Computed values

| Compound | Space group | Method | Theoretical band gap [eV] |
|---|---|---|---|
| NbSrSe3 | Pm-3m | rSCAN | 0.0 |